Computed values

According to AM05, trigonal Ta2W2MoN5 [P3m1, trigonal] has a conventional cell volume (Z = 1) of 102.4 Å³.

At the r²SCAN level, rhombohedral calcium orthotellurate (Ca3TeO6) [R3, rhombohedral] shows a unit cell volume (hexagonal axes, 30 atoms) of 401.4 Å³.

At the LDA level, GaAlN2 [R-3m] shows a volume of the conventional unit cell (hexagonal axes) of 104.0 Å³ and a number of atoms in the cell of 12.

According to PBEsol, tetragonal dichromium boride has a unit cell volume (Z = 4) of 109.4 Å³.

At the r2SCAN+U level, orthorhombic vanadium monoxide (VO) [Amm2, orthorhombic] shows a volume of the unit cell of 321.6 Å³, a number of formula units Z of 16 and a volume per atom of 10.05 Å³.

According to optB88-vdW, orthorhombic SnPbSi2O8 [Cmmm, orthorhombic] has a unit cell volume of 254.0 Å³, a number of atoms in the cell of 24 and a volume per atom of 10.58 Å³.

At the r²SCAN level, orthorhombic Lu2MnMo2O12 [Pbcn, orthorhombic] shows a unit cell volume (68 atoms) of 1299 Å³ and a volume per atom of 19.10 Å³.

At the r²SCAN level, RbPbTlBr6 [P312] shows a conventional cell volume (Z = 1) of 364.2 Å³.